BaO₆SrZr₂ (space group P6̄m2) | HSE06 | unit cell volume 451.5 Å³ | number of atoms in the cell 30 | volume per atom 15.05 Å³
BiKNa₂Te₃ (space group P2₁3) | r2SCAN+rVV10 | unit cell volume 936.6 Å³ | number of atoms in the cell 28
I₈MgPb₃ (space group P2/m) | PBE+D3(BJ) | unit cell volume (12 atoms) 477.9 Å³
FeH₆Mg₂ (space group Fm3̄m) | PBEsol | unit cell volume 254.9 Å³ | number of formula units Z 4